Ca3Ni4Al2 (space group C2/m, #12) | DFT-r2SCAN | bulk resistivity times mean free path along the axis where the product is largest 37.2 ×10⁻¹⁶ Ω m²
ScHfSnC (space group P-3m1, #164) | DFT-r2SCAN | bulk resistivity times mean free path along the axis where the product is largest 61.9 ×10⁻¹⁶ Ω m²
ScNbCo2 (space group P4/mmm) | DFT-r2SCAN | bulk resistivity times mean free path along the axis where the product is largest 27.3 ×10⁻¹⁶ Ω m² | transport spin polarization 44 %
ScMg3Cu8 (space group R3m, #160) | DFT-r2SCAN | bulk resistivity times mean free path along the axis where the product is largest 12.0 ×10⁻¹⁶ Ω m²
CoRuP4 (space group P2/m, #10) | DFT-r2SCAN | bulk resistivity times mean free path along the axis where the product is largest 79.7 ×10⁻¹⁶ Ω m²
ordered Sc2SbTe0.5Se0.5 (space group P2/m, #10) | DFT-r2SCAN | bulk resistivity times mean free path along the axis where the product is largest 18.6 ×10⁻¹⁶ Ω m²
Y3Au7Sn3 (space group P63/m) | DFT-r2SCAN | bulk resistivity times mean free path along the axis where the product is largest 23.9 ×10⁻¹⁶ Ω m²
Ti4CrFe3 (space group P4/mmm, #123) | DFT-r2SCAN | bulk resistivity times mean free path along the axis where the product is largest 42.6 ×10⁻¹⁶ Ω m²